Within PBEsol, Ti2Sn (space group #140) is found to have a unit cell volume (Z = 4) of 224.0 Å³ and a volume per atom of 18.67 Å³.
Within GFN1-xTB (tight binding), WSe2 (space group #205) is found to have a unit cell volume of 231.3 Å³, a number of formula units Z of 4 and a volume per atom of 19.27 Å³.
MgIr2P2 (space group #154) was studied in PBEsol, where its unit cell volume (Z = 3) equals 252.6 Å³.
Within r2SCAN+D3(BJ)-ATM, Ba4Zr3TiO12 (space group #229) is found to have a unit cell volume (40 atoms) of 569.4 Å³.
Within PBE, SrBaZr2O6 (space group #225) is found to have a unit cell volume of 593.7 Å³ and a number of formula units Z of 4.
Within PBE0, CrB-type YSi (space group #63) is found to have a unit cell volume (Z = 4) of 171.7 Å³.
CdMnSn (space group #129) was studied in rVV10 (remark: not the ground state), where its unit cell volume (Z = 2) equals 128.2 Å³ and its volume per atom equals 21.36 Å³.
BaSeBr (space group Immm) was studied in PBEsol, where its unit cell volume equals 425.8 Å³ and its number of atoms in the cell equals 12.
Within PBEsol, NiPdCo4S8 (space group #216) is found to have a unit cell volume of 808.6 Å³ and a number of atoms in the cell of 56.
Within PBEsol, Pt2Si (space group Pnma) is found to have a unit cell volume of 173.5 Å³ and a number of formula units Z of 4.
Within HSE06, EuPt (space group #194) is found to have a unit cell volume of 106.9 Å³ and a number of formula units Z of 2.
Within r2SCAN, BAl4PSb4 (space group #8) is found to have a unit cell volume (20 atoms) of 507.8 Å³.
Bi2Pt2O7 pyrochlore was studied in r2SCAN, where its unit cell volume equals 1133 Å³ and its number of formula units Z equals 8.
Within PBE, CdZnO2 (space group P3m1) is found to have a unit cell volume of 57.90 Å³ and a number of formula units Z of 1.
Cs2PtTe2 (space group #12) was studied in PBEsol, where its unit cell volume (Z = 2) equals 369.8 Å³.
Within MACE-MPA-0 (machine-learned potential), FeCo4Ga (space group #12) is found to have a unit cell volume of 139.9 Å³ and a number of formula units Z of 2.